Computed values

With EAM (force field), we obtain for PtCoCu2 (R3m) a unit cell volume (hexagonal axes) of 147.9 Å³, a number of atoms in the cell of 12 and a volume per atom of 12.33 Å³.